RuGa2 (Fddd) was studied in HSE, where its longest Ru bond length in the first coordination shell equals 2.741 angstrom.